Computed values

a-Si0.9Er0.1O1.67N0.19/GaN; r2SCAN meta-GGA (remark: a learned potential made the glass); dielectric film density 2.884 g/cm^3; electronic dielectric constant of the gate insulator 2.415